## HgCd2Te3 in Cmc2_1, no. 36
r²SCAN+rVV10 and r²SCAN results
largest squared electromechanical coupling factor for thickness-shear vibration: 0.5 %
maximum e_31,f: 0.15 C/m²
energy-harvesting figure of merit FOM_max: 0.2 GPa

## Ca2Ge7O16 in P-4b2, no. 117, start: r²SCAN
G0W0@r²SCAN results
minimum direct G0W0 band gap (r2SCAN starting point): 6.03 eV
smallest vertical gap minus band gap by single-shot GW on r2SCAN orbitals: 0.04 eV
lab value: optical gap = 5.5 eV (powder, diffuse reflectance)

## MgCd2S3 in P-3m1, no. 164, +4.5% (0001) biaxial strain
AM05 results
lowest optical phonon frequency at Γ (imaginary shown as negative): 53.24 cm^-1
mean high-frequency relative permittivity: 7.979
zero-frequency electronic refractive index (directional average): 2.825

## Y4Sb3S in Pmm2, no. 25
PBEsol results
average DOS within approximately ±0.2 eV of the Fermi level: 0.358 states/eV per atom

## Y4In3GaO12 in P-1, no. 2
HSE06 results
calculated direct gap E_g,dir: 4.406 eV

## La2IrPdAs2O2 in P-4m2
r2SCAN results
number of electrons in occupied 5d states per La atom: 1.3
E_F-referenced center of mass of the occupied La 5d partial DOS: -4.40 eV
number of electrons in occupied 4f states per La atom: 0.2
E_F-referenced center of mass of the occupied La 4f partial DOS: -3.56 eV
number of electrons in occupied 5d states per Ir atom: 7.9
E_F-referenced center of mass of the occupied Ir 5d partial DOS: -3.31 eV

## NaMgBN2 in I-4m2, no. 119
SevenNet-0 (machine-learned potential) results
compression modulus: 73 GPa

## LaWO4F in C2/m, no. 12
r2SCAN results
CBM effective mass: 1.50 m₀